Computed values

Within r2SCAN+rVV10, Cs2Pu2HfSe6 [C2/m] is found to have a net moment of 0.91 μB/atom. CaNi2Ge2 [I4/mmm] was studied in r2SCAN, where its density equals 6.15 g/cm³, its energy above competing phases equals -43 meV/atom, its cohesive energy equals 4.39 eV/atom and its states at Fermi level equals 0.59 per eV per atom. Within r2SCAN, BiTlSeTe [P-6m2] is found to have a volume of 32.9 Å³/atom. Sr4ScTi3O12 [Im-3m] was studied in r2SCAN, where its permittivity at 633 nm (ε1) equals 4.4 and its permittivity at 633 nm (ε2) equals 0.05. Within PBEsol, Ti<sub>3</sub>Fe [P6<sub>3</sub>/mmc] (remark: doubtful: the cell is unstable against strain in DFT) is found to have an elastic constant C11 of -59.30 GPa, an elastic constant C12 of 333.7 GPa, an elastic constant C13 of 132.5 GPa, an elastic constant C33 of 193.7 GPa and an elastic constant C44 of -182.4 GPa. BS<sub>2</sub> [P2<sub>1</sub>/c] was studied in r2SCAN and r2SCAN+rVV10, where its static permittivity equals 4.6. Within r2SCAN, NaGa<sub>3</sub>O<sub>2</sub>F<sub>6</sub> [P-3m1] is found to have a mean Bader basin volume (Na) of 8.2 Å³, a mean Bader basin volume (Ga) of 7.0 Å³, a mean Bader basin volume (O) of 15.8 Å³ and a mean Bader basin volume (F) of 14.8 Å³. AgSe2 [Pnnm] was studied in r2SCAN, where its plasma energy equals 4.6 eV, its root mean square Fermi speed equals 0.65 ×10⁶ m/s, its coupling weighted logarithmic mean phonon energy equals 8.8 meV, its coupling weighted root mean square phonon energy equals 12 meV, its lambda times mean square phonon energy equals 73 meV² and its phonon energy below which half of lambda lies equals 8.4 meV. Within r2SCAN, BaCu<sub>9</sub>Sn<sub>4</sub> [I4/mcm] is found to have a plasma frequency of 2.92 eV, a rms Fermi velocity of 5.70 ×10⁵ m/s, a resistivity times mean free path of 33.8 ×10⁻¹⁶ Ω m², a lowest plasma frequency of 2.44 eV, a highest plasma frequency of 3.14 eV and a resistivity times mean free path along best axis of 28.9 ×10⁻¹⁶ Ω m². Within r2SCAN, RbAlSiO<sub>4</sub> [I-4] is found to have a density of 2.963 g/cm³, a mean distance to the nearest neighbour of 1.838 Å, a lattice constant a of 5.450 Å, a lattice constant c of 7.717 Å and a mean distance from the Rb site to its 4 nearest neighbours of 3.048 Å. Experimentally, RbAlSiO4 (Pna21) has a density of 3.14 g/cm³. D022 TaPd3 [I4/mmm] was studied in r2SCAN, where its density of states within about 0.2 eV of the Fermi level equals 0.338 states/eV per atom, its mean Fermi velocity equals 5.606 10⁵ m/s, its shear modulus (Hill average) equals 92.68 GPa, its Young's modulus (Hill average) equals 245.2 GPa, its elastic constant C11 equals 304.9 GPa and its elastic constant C12 equals 210.0 GPa. Within r2SCAN, La<sub>4</sub>AuGaO [Cmcm] is found to have a colour CIELAB (L*) of 77, a colour CIELAB (a*) of 2, a colour CIELAB (b*) of 0.00 and a colour CIELAB (C*) of 2. Within PBEsol, Sr<sub>3</sub>Ca<sub>3</sub>HfO<sub>8</sub> [C2/m] is found to have a static permittivity of 17.1. C10H13NO [P1] was studied in r2SCAN+rVV10, where its distance to the next valence band equals 0.07 eV. Within r2SCAN+rVV10, MoP<sub>2</sub>O<sub>8</sub> [P2<sub>1</sub>2<sub>1</sub>2] is found to have an energy of formation of -2.22 eV/atom. LaPt<sub>4</sub>Ga<sub>2</sub>Al [R-3m] was studied in r2SCAN, where its quadrupole coupling size (Ga) equals 31.5 MHz, its highest NQR line (Ga) equals 15.7 MHz and its field gradient Vzz (Al) equals -0.03 ×10²¹ V/m².